We ran r2SCAN on β′-MoO3 in P21/c and found that its lowest optical phonon at the zone centre (negative if imaginary) is 40.72 cm⁻¹, its mean electronic relative permittivity is 5.484 and its long-wavelength refractive index (mean over directions) is 2.342. As measured, MoO3 (Pnma) has an electronic permittivity of 5.7 and a refractive index of 2.3.
We ran r2SCAN with spin–orbit coupling on MnPdAu in Cm and found that its magnetic anisotropy constant is 1.52 MJ/m³ and its magnetic anisotropy energy is 0.45 meV per magnetic atom.